Calculations on Cd2HgZnS4 (Pmm2) with HSE yield a unit cell volume (8 atoms) of 192.7 Å³.
With r²SCAN, we obtain for Hf3TiAs2P2 (P3m1) a unit cell volume of 145.0 Å³ and a number of formula units Z of 1.
Calculations on NbMoAl6 (P4/mmm) with SevenNet-0 (machine-learned potential) yield a unit cell volume (Z = 1) of 124.7 Å³.
Calculations on Pb2TiTcO6 (Amm2) with r²SCAN+U yield a unit cell volume of 504.4 Å³, a number of formula units Z of 4 and a volume per atom of 12.61 Å³.
Calculations on MoW5Fe2S8 (P1) with r²SCAN yield a unit cell volume (16 atoms) of 272.6 Å³.
With r²SCAN, we obtain for AgCu2SbTe4 (I-42m) a unit cell volume of 472.8 Å³ and a number of formula units Z of 2.
With EAM (force field), we obtain for TiCu3 (P63/mmc) a unit cell volume of 106.4 Å³, a number of atoms in the cell of 8 and a volume per atom of 13.30 Å³.
With HSE, we obtain for RbScO2 (P63/mmc) a unit cell volume (8 atoms) of 116.9 Å³.
With r²SCAN, we obtain for Ba2Au (Pnma) a unit cell volume of 479.5 Å³ and a number of formula units Z of 4.
With r²SCAN, we obtain for Rb3Ba2NpO6 (C2/m) a unit cell volume (Z = 2) of 488.4 Å³ and a volume per atom of 20.35 Å³.
Calculations on KYNi3As3O (P4/mmm) with r²SCAN yield a unit cell volume (36 atoms) of 647.3 Å³.
With PET-OMat-S (machine-learned potential), we obtain for AlN (F-43m) a unit cell volume (Z = 4) of 85.30 Å³ and a volume per atom of 10.66 Å³.